compound; symmetry; system; functional; result
Pd5AgAl6; P2/m; -; r²SCAN; "elastic constant (C11) 259 GPa; elastic constant (C12) 144 GPa; elastic constant (C13) 80.9 GPa; elastic constant (C22) 193 GPa; elastic constant (C23) 143 GPa; elastic constant (C33) 253 GPa"
TlAgHgBr4; P21/m, no. 11; -; r²SCAN+rVV10; "electrons per atom (filled shells, Tl 6s) 2.0; band centre from the valence band top (filled shells, Tl 6s) -3.55 eV; electrons per atom (filled shells, Tl 6p) 0.8; electrons per atom (filled shells, Ag 4d) 9.9; band centre from the valence band top (filled shells, Ag 4d) -2.24 eV; electrons per atom (filled shells, Hg 5d) 10"
C16H16BClFeO3; P-1, no. 2; -; r²SCAN+rVV10; electron effective mass 40.00 electron masses
Si7C; P-43m; -; r²SCAN; "permittivity at 633 nm (ε1) 14; permittivity at 633 nm (ε2) 2.0"
C16H28Mg3N2O24; P-1; -; r²SCAN+rVV10; distance to the next valence band 0.01 eV
Cu3Rh2Pt; P3m1; on the lattice of Ru3Rh2Pt; LDA; "density of states within about 0.2 eV of the Fermi level 1.218 states/eV per atom; largest spin moment on one atom 0.000 μB"
Ca3In2Ge3; Cmcm, no. 63; -; r²SCAN; states at the Fermi level 0.27 per eV per atom
amorphous Ga13As33Se12.4S41.6; -; -; a learned potential; "density 3.607 g/cm³; number density 38.153 atoms/nm³; mean coordination 2.658"